DFT results

According to r2SCAN+rVV10, Mg(OH)2 on PtSe2 has an interlayer binding energy of 13.4 meV/Å², a d_int of 2.37 angstrom and a dipole-induced potential step at the interface of -0.311 eV.